Simulation summary

According to Boltzmann transport at a constant relaxation time (r²SCAN's bands fitted to HSE06's, with spin-orbit coupling), the cadmium telluride CdTe₂ in Pa-3 (temperature: 600, bands: hse06, doping: 19) has a Seebeck coefficient at 600 K and an electron concentration of 10¹⁹ cm⁻³ in the constant relaxation time approximation of -428 μV K⁻¹, an electron inertial (conductivity) effective mass at 600 K for n = 10¹⁹ cm⁻³ of 0.49 m_e, a Nv*K* for 10¹⁹ electrons/cm³ at T = 600 K of 4.8, an n-type PF_max (600 K, τ = 10 fs) of 34.4 μW/(cm K²), an n-type PF_max (best axis, 600 K, τ = 10 fs) of 34.4 μW/(cm K²) and a ratio of the maximum n-type power factor along the best axis to the worst-axis power factor at the same carrier concentration and 600 K of 1.0.